Formula & Symmetry & Case & Method & Remark & Result \\
\hline
NdNiC$_2$ & Amm2 & - & r2SCAN meta-GGA & - & superconducting gap Δ neglecting 4f magnetic moments 0.81 meV; pairing gap spread in the absence of 4f magnetic moments 39 %; London magnetic penetration depth with 4f moments neglected 79 nm; ξ (no 4f moments) 57 nm; phonon-enhanced Sommerfeld coefficient 6.0 mJ/(K² mol of formula units); Fermi-level density of states g(E$_F$) summed over spin 0.39 per eV per atom \\
NaAg$_2$Cl$_5$ & Cmcm & - & r2SCAN+rVV10 & - & E$_{hull}$ 52 meV/atom; cohesive energy 2.67 eV per atom; ρ 3.44 g/cm3 \\
Na$_2$Al$_2$O(BO$_3$)$_2$ & P$\bar{3}$1c & - & r2SCAN meta-GGA & - & nearest-neighbour bond length d(B–O) 1.37 Å; nearest-neighbour bond length d(Al–O) 1.72 Å; nearest-neighbour bond length d(Na–O) 2.38 Å \\
(11$\bar{2}$3) Co$_3$Os$_4$ surface & R$\bar{3}$m & - & r2SCAN meta-GGA & perhaps lowered by a distortion & surface energy γ 2.6 J/m² \\
LaPd4Zn6 & P-6m2 & - & r2SCAN meta-GGA & - & ε″ (interband, 3 eV) 7.2; ε″ (interband, 5 eV) 5.0 \\
CaNiF$_6$ & R$\bar{3}$ & uniaxial ε_[1$\bar{1}$00] = +4.5%, ε$_⊥$ = 0 & DFT-LDA & - & strain energy per atom 6.426 meV/atom; uniaxial tensile stress (negative in compression) 3.815 GPa \\
Sc$_2$RuNi & P4/mmm & - & r2SCAN meta-GGA & - & mean atomic volume 16 A^3/atom \\
Sc$_4$Zr$_2$Sn$_3$N$_3$ & C2/c & - & HSE06 hybrid DFT & - & calculated band gap 0.0 eV \\
VSnO$_4$ & I4$_1$md & spin-parallel state & DFT-LDA & doubtful: the cell isn't fully relaxed & magnetic moment 0.2 μ_B/atom \\
dizirconium carbide (Zr$_2$C) & R$\bar{3}$m & - & r2SCAN meta-GGA & - & mean atomic volume 17 A^3/atom \\
Cs$_2$Rb$_2$NaLi$_3$S$_4$ & Fmm2 & - & AM05 & - & mean atomic volume 26 A^3/atom \\
Mn3Al9Si & P63/mmc & - & r2SCAN meta-GGA & - & per-axis rms displacement of Mn atoms from equilibrium at 0 K 0.038 Å; per-axis rms displacement of Al atoms from equilibrium at 0 K 0.052 Å; per-axis rms displacement of Si atoms from equilibrium at 0 K 0.047 Å \\